First-principles data

| compound | space group | theory | result |
|---|---|---|---|
| Ir2Sc3Si3 | Cmcm | r²SCAN | conventional cell volume 534.1 Å³; number of atoms in the cell 32 |
| Ba2O9SrTi3 | P4/mmm | PBEsol | conventional cell volume 184.0 Å³; number of atoms in the cell 15; volume per atom 12.27 Å³ |
| MgGe3S2Se2 | R-3m | SOGGA | conventional cell volume (hexagonal axes, Z = 3) 473.9 Å³; volume per atom 19.75 Å³ |
| GaInO3 | C2/m | SevenNet-0 (machine-learned potential) | conventional cell volume (Z = 4) 242.0 Å³ |
| In2N5Sc3 | C2/m | PBEsol | conventional cell volume 234.1 Å³; number of formula units Z 2 |
| AlAsBiP | Cc | rVV10 | conventional cell volume (16 atoms) 421.7 Å³ |
| NScSe5Ta2 | P-1 | r²SCAN+rVV10 | conventional cell volume (Z = 2) 406.3 Å³ |
| C4SiTa2Zr4 | C2/m | r²SCAN | conventional cell volume (Z = 2) 321.8 Å³ |
| Cr3V | Immm | SevenNet-0 (machine-learned potential) | conventional cell volume 95.49 Å³; number of formula units Z 2 |
| AuPd2Zn | P4/mmm | PBEsol | conventional cell volume (Z = 1) 59.59 Å³ |
| CHfSc2Sn | P4/mmm | HSE06 | conventional cell volume (Z = 1) 91.20 Å³ |
| CuInMgTi | P4mm | r²SCAN+rVV10 | conventional cell volume (4 atoms) 69.36 Å³; volume per atom 17.34 Å³ |